DFT results

According to r2SCAN, V4Ta2C3P3 (space group C2/c, No. 15) has an energy above the convex hull of 23 meV/atom, a cohesive energy (E_coh) of 6.42 eV atom⁻¹, a DOS at EF of 0.43 per eV per atom, a γ_bare of 12.2 mJ/(mol K²), a density ρ of 8.07 g/cc and a formation energy per atom including spin-orbit coupling of -0.784 eV atom⁻¹.
According to r2SCAN, VCr2Se4 (space group C2/m, No. 12) has a vibrational entropy S_vib at T = 50 K of 16.8 J/(mol K), a vibrational entropy S_vib at T = 100 K of 65.8 J/(mol K), a vibrational entropy S_vib at T = 200 K of 155.4 J/(mol K), a vibrational entropy S_vib at T = 298 K of 218.4 J/(mol K), a vibrational entropy S_vib at T = 600 K of 336.0 J/(mol K) and a vibrational entropy S_vib at T = 1000 K of 424.2 J/(mol K).
According to PBEsol+DMFT, Ni2LuSi2 (space group I4/mmm, No. 139) (-2% [100] uniaxial strain) has a Sommerfeld coefficient of 8.210 mJ/(mol K²).
According to r2SCAN, Sc2PdSe (space group Cmcm) has an energy above the convex hull of 46 meV/atom, a cohesive energy (E_coh) of 5.00 eV atom⁻¹, a DOS at EF of 0.68 per eV per atom, a γ_bare of 6.36 mJ/(mol K²) and a density ρ of 5.81 g/cc.
At the r2SCAN+rVV10 level, NpMnRbS4 (space group P21/m, No. 11) shows an energy above the convex hull of 84 meV/atom, a cohesive energy (E_coh) of 4.49 eV atom⁻¹, a DOS at EF of 0.13 per eV per atom, a γ_bare of 2.17 mJ/(mol K²), a density ρ of 4.86 g/cc and a formation energy per atom including spin-orbit coupling of -1.402 eV atom⁻¹.
According to r2SCAN, AlVSc (space group Imma, No. 74) has an energy above the convex hull of 20 meV/atom, a cohesive energy (E_coh) of 4.43 eV atom⁻¹, a DOS at EF of 0.76 per eV per atom, a γ_bare of 5.37 mJ/(mol K²) and a density ρ of 3.75 g/cc.
According to PET-OMat, harmonic, on a structure that the potential relaxed and DFT didn't, Ti7Ge (space group P-6m2, No. 187) has a MLIP ratio of the top to the bottom of the first phonon gap (1 if gapless) of 1, an EZP (ML potential) of 34.3 meV/atom and a harmonic lattice entropy at 298 K from ML force field phonons of 240.0 J/(mol K).
According to r2SCAN, amorphous W-Ni-P-B alloy (25 at.% Ni, 25 at.% P and 10 at.% B, balance W) (remark: a learned potential made the glass) has a vibrational entropy (300 K) of 3.46 k_B per atom and a zero-point vibrational energy of 43.6 meV/atom.
According to r2SCAN, Pb3Zr5Se (space group P63/mcm, No. 193) has a constant-volume heat capacity at 50 K of 85.5 J/(mol K), a constant-volume heat capacity at 100 K of 163.8 J/(mol K), a constant-volume heat capacity at 200 K of 206.1 J/(mol K), a constant-volume heat capacity at 298 K of 216.0 J/(mol K), a constant-volume heat capacity at 600 K of 222.3 J/(mol K) and a constant-volume heat capacity at 1000 K of 224.1 J/(mol K).
At the r2SCAN level, Ga2Mg2Ca (space group I4/mmm, No. 139) shows an energy above the convex hull of 0.0 meV/atom, a cohesive energy (E_coh) of 2.60 eV atom⁻¹, a DOS at EF of 0.47 per eV per atom, a γ_bare of 5.60 mJ/(mol K²) and a density ρ of 3.36 g/cc.
At the PBEsol+DMFT level, GaCoGe (space group F-43m, No. 216) shows a Sommerfeld coefficient of 5.547 mJ/(mol K²).
At the r2SCAN+rVV10 level, a-SiMgON (31.9 at.% Si, 11.8 at.% Mg, 17.4 at.% O and 38.8 at.% N) (remark: a learned potential made the glass) shows a vibrational entropy (300 K) of 1.47 k_B per atom and a zero-point vibrational energy of 102 meV/atom.
According to a learned potential, harmonic, on a structure that the potential relaxed and DFT didn't, MgAg4CaO4 (space group C2221, No. 20) has a MLIP ratio of the top to the bottom of the first phonon gap (1 if gapless) of 1.13, an EZP (ML potential) of 49.7 meV/atom and a harmonic lattice entropy at 298 K from ML force field phonons of 281 J/(mol K).
According to PBEsol+DMFT, InNi2Zr (space group P63/mmc, No. 194) has a Sommerfeld coefficient of 7.216 mJ/(mol K²).
At the r2SCAN+rVV10 level, Ge3Te2Se (space group P3m1, No. 156) shows a constant-volume heat capacity at 50 K of 73.2 J/(mol K), a constant-volume heat capacity at 100 K of 120.6 J/(mol K), a constant-volume heat capacity at 200 K of 141.0 J/(mol K), a constant-volume heat capacity at 298 K of 145.8 J/(mol K), a constant-volume heat capacity at 600 K of 148.8 J/(mol K) and a constant-volume heat capacity at 1000 K of 149.4 J/(mol K).
According to PBEsol+DMFT, PtCoCaSi2 (space group I-4m2, No. 119) has a Sommerfeld coefficient of 12.960 mJ/(mol K²).
At the PBEsol level, antifluorite Na2S shows a mean linear thermal expansivity at 300 K of 24.62 10⁻⁶/K, an average Grüneisen parameter at 300 K of 1.311, an isobaric heat capacity at 300 K of 72.48 J/(mol K) and an entropy (298.15 K) of 94.92 J/(mol K). Experimentally, Na2S (Fm-3m) has a heat capacity of 83 J/(mol K) and a standard entropy of 23.5 cal/(mol K) (298 K).
According to PBEsol+DMFT, Co4SrBaP8 (space group P4/mmm, No. 123) (P = 12 GPa) has a Sommerfeld coefficient of 21.38 mJ/(mol K²).
At the r2SCAN level, Zn4AuTi (space group P6/mmm, No. 191) shows an energy above the convex hull of 30 meV/atom, a cohesive energy (E_coh) of 2.55 eV atom⁻¹, a DOS at EF of 0.42 per eV per atom, a γ_bare of 6.00 mJ/(mol K²), a density ρ of 9.36 g/cc and a formation energy per atom including spin-orbit coupling of -0.227 eV atom⁻¹.
According to PBEsol+DMFT, IrCoSrGe2 (space group F222, No. 22) has a Sommerfeld coefficient of 4.715 mJ/(mol K²).
According to r2SCAN+rVV10, ordered ZnTe0.5Se0.5 (space group I-42d, No. 122) has a volume V at T = 300 K of 25.34 Å³/atom, a crystal density (300 K) of 5.53 g/cc, a bulk modulus K0 in the static approximation of 59 GPa, a bulk modulus at 0 K of 59 GPa, a bulk modulus at 300 K of 58 GPa and a heat capacity Cp at 300 K of 48.0 J/(mol K).
According to r2SCAN, GaCu8Ge2 (space group Immm, No. 71) has an energy above the convex hull of 57 meV/atom, a cohesive energy (E_coh) of 3.78 eV atom⁻¹, a DOS at EF of 0.27 per eV per atom, a γ_bare of 6.9 mJ/(mol K²) and a density ρ of 8.49 g/cc.
According to PBEsol+DMFT, ZrIr2Co (space group C2/m) has a Sommerfeld coefficient of 10.944 mJ/(mol K²).
At the r2SCAN level, ScRhTe (space group F-43m) shows a lowest zone-center optical phonon frequency (negative if imaginary) of 167.5 1/cm, a mean linear thermal expansivity at 300 K of 9.649 10⁻⁶/K, an average Grüneisen parameter at 300 K of 1.843, an isobaric heat capacity at 300 K of 71.76 J/(mol K) and an entropy (298.15 K) of 98.73 J/(mol K).
According to r2SCAN+rVV10, AlBa3As3 (space group Cmce, No. 64) has a constant-volume heat capacity at 50 K of 82.6 J/(mol K), a constant-volume heat capacity at 100 K of 130.9 J/(mol K), a constant-volume heat capacity at 200 K of 159.6 J/(mol K), a constant-volume heat capacity at 298 K of 167.3 J/(mol K), a constant-volume heat capacity at 600 K of 172.9 J/(mol K) and a constant-volume heat capacity at 1000 K of 173.6 J/(mol K).
According to r2SCAN, Pd2GdSi2 (space group I4/mmm, No. 139) has an energy above the convex hull of 0.0 meV/atom, a cohesive energy (E_coh) of 5.27 eV atom⁻¹, a DOS at EF of 0.43 per eV per atom, a γ_bare of 5.05 mJ/(mol K²) and a density ρ of 8.25 g/cc.
At the r2SCAN+rVV10 level, BeMgTe2 (space group I-42d, No. 122) shows a vibrational entropy S_vib at T = 50 K of 18.8 J/(mol K), a vibrational entropy S_vib at T = 100 K of 48.4 J/(mol K), a vibrational entropy S_vib at T = 200 K of 94.8 J/(mol K), a vibrational entropy S_vib at T = 298 K of 128.8 J/(mol K), a vibrational entropy S_vib at T = 600 K of 194.0 J/(mol K) and a vibrational entropy S_vib at T = 1000 K of 244.0 J/(mol K).
At the r2SCAN+U level, Fe2SnP3O12 (space group R-3c, No. 167) (remark: Force constants that were fitted to randomly displaced supercells do give a clearly imaginary mode, which these waves may have missed) shows a vibrational entropy S_vib at T = 50 K of 23 J/(mol K), a vibrational entropy S_vib at T = 100 K of 86 J/(mol K), a vibrational entropy S_vib at T = 200 K of 214 J/(mol K), a vibrational entropy S_vib at T = 298 K of 322 J/(mol K), a vibrational entropy S_vib at T = 600 K of 567 J/(mol K) and a vibrational entropy S_vib at T = 1000 K of 776 J/(mol K).
At the r2SCAN+U level, AlFeSrO4 (space group I-4, No. 82) shows a constant-volume heat capacity at 50 K of 28.0 J/(mol K), a constant-volume heat capacity at 100 K of 60.9 J/(mol K), a constant-volume heat capacity at 200 K of 104.3 J/(mol K), a constant-volume heat capacity at 298 K of 130.2 J/(mol K), a constant-volume heat capacity at 600 K of 159.6 J/(mol K) and a constant-volume heat capacity at 1000 K of 168.7 J/(mol K).
According to r2SCAN, harmonic, ZrMgN2 (space group I41/amd, No. 141) has an edge wavenumber ratio ν_high/ν_low for the first gap in the r2SCAN lattice vibration spectrum (1 in the absence of a gap) of 1, a r2SCAN zero-point vibrational energy of 68.1 meV/atom and a S_vib(298 K, r2SCAN) of 68.0 J/(mol K).
According to r2SCAN, Ga2AuLi3 (space group I41/amd, No. 141) has an energy above the convex hull of 0.0 meV/atom, a cohesive energy (E_coh) of 2.80 eV atom⁻¹, a DOS at EF of 0.25 per eV per atom, a γ_bare of 3.48 mJ/(mol K²), a density ρ of 6.74 g/cc and a formation energy per atom including spin-orbit coupling of -0.504 eV atom⁻¹.
According to r2SCAN, Zn4PdLa5 (space group P4/mmm, No. 123) has an energy above the convex hull of 15 meV/atom, a cohesive energy (E_coh) of 3.38 eV atom⁻¹, a DOS at EF of 0.87 per eV per atom, a γ_bare of 20.4 mJ/(mol K²) and a density ρ of 6.76 g/cc.